Simulation summary

## Y3Pt3Zn [Cmcm]
r2SCAN results
permittivity at 633 nm (ε1): -7.5
permittivity at 633 nm (ε2): 15

## LaIn2 [Imma]
r2SCAN results
states at the Fermi level per eV per atom of its element (La 5d): 0.74
states at the Fermi level per eV per atom of its element (La 4f): 0.068
states at the Fermi level per eV per atom of its element (In 5s): 0.030
states at the Fermi level per eV per atom of its element (In 5p): 0.19

## tetragonal Ti6CN2 [P4_2/mnm]
r2SCAN results
bulk modulus: 209 GPa

## rhombohedral Au3SbS3 [R3c], P substituting for S (PS)
r²SCAN with HSE06 band edges results
zero phonon line (hole capture at charge -1): 1.02 eV
relaxation energy (hole capture at charge -1): 0.18 eV
mean phonon energy (hole capture at charge -1): 19 meV
lower bound on the Huang Rhys factor (hole capture at charge -1): 9.6
classical barrier to nonradiative capture (hole capture at charge -1): 0.97 eV
emission peak if radiative (hole capture at charge -1): 0.84 eV